Simulation summary

PET-OMat-S (machine-learned potential) predicts that cubic LiCuS (space group F-43m) has a shear modulus (Hill average) of 37.89 GPa, a Young's modulus (Hill average) of 97.21 GPa, an elastic constant C11 of 114.8 GPa, an elastic constant C12 of 54.48 GPa, an elastic constant C44 of 44.13 GPa and a Poisson's ratio (Hill average) of 0.283.
SevenNet-l3i5 (machine-learned potential) gives VNi2Si3 (space group P-4m2) a shear modulus (Hill average) of 41.56 GPa, a Young's modulus (Hill average) of 115.8 GPa, an elastic constant C11 of 234.9 GPa, an elastic constant C12 of 138.9 GPa, an elastic constant C13 of 162.4 GPa and an elastic constant C33 of 217.2 GPa.
SevenNet-l3i5 (machine-learned potential) gives orthorhombic Pd5Sn (space group Cmmm) a shear modulus (Hill average) of 41.79 GPa, a Young's modulus (Hill average) of 114.4 GPa, a Poisson's ratio (Hill average) of 0.369, a longitudinal speed of sound in a polycrystal of 4.254 km/s, a transverse speed of sound in a polycrystal of 1.938 km/s and an elastic Debye temperature of 257.1 K.
EAM (force field) predicts that Fe6CoNi3 (space group Amm2) has a shear modulus (Hill average) of 44.65 GPa, a Young's modulus (Hill average) of 120.6 GPa, a highest zone-centre vibration of the computed cell of 295.5 cm⁻¹, a Poisson's ratio (Hill average) of 0.351, a longitudinal speed of sound in a polycrystal of 4.846 km/s and a transverse speed of sound in a polycrystal of 2.322 km/s.
DFT-PBEsol predicts that KNaMg2Sn4O10F2 (space group C2/m) has a shear modulus (Hill average) of 18.04 GPa, a Young's modulus (Hill average) of 46.87 GPa, a Poisson's ratio (Hill average) of 0.299, a longitudinal speed of sound in a polycrystal of 3.910 km/s and a transverse speed of sound in a polycrystal of 2.095 km/s.
PET-OMat-S (machine-learned potential) predicts that MgTaCoAu (space group P4mm) has a shear modulus (Hill average) of 33.95 GPa, a Young's modulus (Hill average) of 89.83 GPa, an elastic constant C11 of 105.4 GPa, an elastic constant C12 of 55.60 GPa, an elastic constant C13 of 96.30 GPa and an elastic constant C33 of 150.7 GPa.
DFT-PBEsol gives monoclinic MgBiSe2Br (space group C2/m) a shear modulus (Hill average) of 20.55 GPa, a Young's modulus (Hill average) of 51.59 GPa, a Poisson's ratio (Hill average) of 0.255, a longitudinal speed of sound in a polycrystal of 3.211 km/s and a transverse speed of sound in a polycrystal of 1.841 km/s.
DFT-r2SCAN predicts that hexagonal strontium selenide (space group P63/mmc) has a shear modulus (Hill average) of 27.54 GPa, a Young's modulus (Hill average) of 68.34 GPa, an elastic constant C11 of 75.82 GPa, an elastic constant C12 of 30.20 GPa and an elastic constant C13 of 20.74 GPa.
DFT-PBEsol gives rhombohedral In2Ga2Al3N7 (space group R3m) a shear modulus (Hill average) of 86.18 GPa, a Young's modulus (Hill average) of 221.7 GPa, an elastic constant C11 of 308.3 GPa and an elastic constant C12 of 107.1 GPa.
EAM (force field) gives hexagonal Au2Ag7 (space group P-62m) a shear modulus (Hill average) of 26.55 GPa, a Young's modulus (Hill average) of 73.52 GPa, an elastic constant C11 of 152.5 GPa, an elastic constant C12 of 86.85 GPa, an elastic constant C13 of 72.91 GPa and an elastic constant C33 of 185.7 GPa.
MACE-MPA-0 (machine-learned potential) predicts that SrMg2P2O8 (space group R-3) has a shear modulus (Hill average) of 45.22 GPa, a Young's modulus (Hill average) of 110.0 GPa, an elastic constant C11 of 200.9 GPa, an elastic constant C12 of 70.20 GPa, an elastic constant C13 of 31.88 GPa and an elastic constant C33 of 52.00 GPa.
PET-OMat-S (machine-learned potential) predicts that tetragonal La2Ni2SnSiN2 (space group P4mm) has a shear modulus (Hill average) of 52.51 GPa, a Young's modulus (Hill average) of 136.9 GPa, an elastic constant C11 of 157.0 GPa, an elastic constant C12 of 86.74 GPa, an elastic constant C13 of 88.19 GPa and an elastic constant C33 of 214.5 GPa.